Computed values

Ti₂Co₂Ir₂ZnIn (P4̄m2, no. 115) was studied in r²SCAN, where its computed band gap with spin-orbit coupling equals 0.00 eV.

A niobium-on-aluminum substitution in melt-quenched amorphous Hf₁₂.₅Al₂₅O₆₂.₅ (site average) was studied in HSE06 (remark: this method failed its lab check; a learned potential made the glass), where its transition level above valence band (+2/+1) equals 3.20 eV, its transition level below conduction band (+2/+1) equals 2.53 eV, its transition level above valence band (+1/0) equals 4.19 eV, its transition level below conduction band (+1/0) equals 1.54 eV, its transition level above valence band (0/-1) equals 4.78 eV and its transition level below conduction band (0/-1) equals 0.95 eV.

Within r²SCAN+rVV10, Zr₃TaS₈ (R3̄m, no. 166) is found to have a states at Fermi level with spin-orbit coupling of 0.33 per eV per atom and a cohesive energy with spin-orbit coupling of 5.77 eV/atom.

Ti₅Si₃N (P6₃/mcm, no. 193) was studied in r²SCAN, from the Fermi surface, where its mean plasma frequency equals 2.57 eV.

Within HISS, AuCrO₂ (P6₃/mmc, no. 194) (remark: not the ground state) is found to have a lowest optical phonon at the zone centre (negative if imaginary) of 61.01 cm⁻¹.

Within r²SCAN, SrCaGe2Se4 (P2/m) (+2.4% biaxial strain in the (001) plane) is found to have a lowest optical phonon at the zone centre (negative if imaginary) of -76.42 cm⁻¹, a mean electronic relative permittivity of 9.255 and a long-wavelength refractive index (mean over directions) of 3.042.

Li2FeGaO4 (P2/m) was studied in r²SCAN+U, where its Neel temperature equals 38 K, its mean field temperature equals 79 K, its Curie Weiss temperature equals 16 K, its magnon bandwidth equals 16 meV, its fastest magnon speed equals 2.4 km/s and its slowest magnon speed equals 0.36 km/s.

A tellurium-on-antimony substitution in orthorhombic antimony selenide (Pnma, no. 62) (Wyckoff 4c, x = 0.03, y = 0.25, z = 0.17, in the chemical potential limit that most favors the defect) was studied in r²SCAN+rVV10 with HSE06 band edges (remark: further charges may be stable), where its formation energy with Fermi level in mid gap equals 0.38 eV.